With PBEsol, we obtain for Sn2Cu3Co3 in Pmmm (-1% uniaxial strain along [010]) a longest distance from Sn to its first shell of neighbours of 2.657 Å and a mean transverse strain of 0.365 %.